First-principles data

DFT (r2SCAN) run on cubic perovskite BaPaO3 finished: E above hull = 57 meV per atom, cohesive energy (E_coh) = 6.84 eV atom⁻¹, volumetric mass density = 7.64 g cm⁻³, E_form (SOC) = -3.449 eV atom⁻¹
r2SCAN+U run on Na3Ca2MoO6 (space group C2/m, #12) finished: E above hull = 2 meV per atom, volumetric mass density = 3.74 g cm⁻³
r2SCAN+rVV10 run on C5H3Cl2NS5 (space group P-1, #2) finished: E above hull = 241 meV per atom, cohesive energy (E_coh) = 4.27 eV atom⁻¹, volumetric mass density = 1.97 g cm⁻³
DFT (r2SCAN) run on Rb2LaPuO6 (space group Fm-3m) finished: E above hull = 0.0 meV per atom, cohesive energy (E_coh) = 5.26 eV atom⁻¹, volumetric mass density = 6.31 g cm⁻³, E_form (SOC) = -2.757 eV atom⁻¹
r2SCAN+rVV10 run on RbTlNpBr6 (space group P-31c, #163) finished: E above hull = 59 meV per atom, cohesive energy (E_coh) = 3.46 eV atom⁻¹, volumetric mass density = 4.75 g cm⁻³
DFT (r2SCAN) run on K2AgAcF8 (space group P-1, #2) finished: E above hull = 73 meV per atom, cohesive energy (E_coh) = 4.18 eV atom⁻¹, volumetric mass density = 4.49 g cm⁻³, E_form (SOC) = -2.916 eV atom⁻¹
DFT (r2SCAN) run on BiZnO2F (space group P4mm, #99) finished: E above hull = 27 meV per atom, cohesive energy (E_coh) = 3.86 eV atom⁻¹, volumetric mass density = 7.47 g cm⁻³, E_form (SOC) = -1.709 eV atom⁻¹
r2SCAN+rVV10 run on C12H12Cl2N2Pt (space group C2/c, #15) finished: E above hull = 192 meV per atom, cohesive energy (E_coh) = 4.93 eV atom⁻¹, volumetric mass density = 2.50 g cm⁻³, E_form (SOC) = -0.143 eV atom⁻¹
r2SCAN+rVV10 run on SeF (space group P1, #1) finished: E above hull = 50 meV per atom, cohesive energy (E_coh) = 2.89 eV atom⁻¹, volumetric mass density = 3.88 g cm⁻³
DFT (r2SCAN) run on La2AgAlS5 (space group Cmc2_1, #36) finished: E above hull = 48 meV per atom, cohesive energy (E_coh) = 5.00 eV atom⁻¹, volumetric mass density = 4.78 g cm⁻³
DFT (r2SCAN) run on GdCl3 (space group P63/m) finished: E above hull = 0.0 meV per atom, cohesive energy (E_coh) = 4.58 eV atom⁻¹, volumetric mass density = 4.46 g cm⁻³; vs observed: density = 4.52 g/cm³
r2SCAN+U+rVV10 run on KMnBr2Cl (space group P4/mmm, #123) finished: E above hull = 48 meV per atom, volumetric mass density = 3.40 g cm⁻³
r2SCAN+rVV10 run on RbAg2AsS4 (space group I-42m, #121) finished: E above hull = 0.0 meV per atom, cohesive energy (E_coh) = 3.28 eV atom⁻¹, volumetric mass density = 4.40 g cm⁻³
DFT (r2SCAN) run on Cu11Mg4O15 (space group Pm) finished: E above hull = 51 meV per atom, cohesive energy (E_coh) = 4.38 eV atom⁻¹, volumetric mass density = 5.74 g cm⁻³
r2SCAN+rVV10 run on SmYS2Cl2 (space group Pmm2) (remark: 4f levels left out) finished: E above hull = 47 meV per atom, volumetric mass density = 3.83 g cm⁻³
r2SCAN+U run on K3PuNb2O9 (space group P-3m1, #164) finished: E above hull = 31 meV per atom, volumetric mass density = 5.61 g cm⁻³